We ran r²SCAN on HgCo(SCN)4 (mercury cobalt thiocyanate) [I-4, No. 82] and found that its Co magnetic moment is 2.40 Bohr magnetons.

We ran r²SCAN on Gd3BiO7 [Cmcm] and found that its slope of Eg versus pressure is 20.9 meV/GPa, its calculated band-gap deformation potential dE_g/d ln V is -3.19 eV, its calculated direct-gap volume deformation potential aV is -3.24 eV, its fractional change in magnetic moment per fractional change in volume is 0.02 and its bulk modulus B is 153 GPa.

When HfLiRbO3 [Cmcm, No. 63] is calculated with r²SCAN, the energy spacing of the two uppermost valence bands is 0.00 eV.

When In2MoO3 [P1] is calculated with r²SCAN, the net spin moment is 0.0 μB/atom.